crystal; space group; theory; CIE 1976 lightness; a* value; CIELAB b*; metric chroma C*ab
SrAu₄Al₂; I4/mmm, #139; r2SCAN; 85; 0.00; 3; 3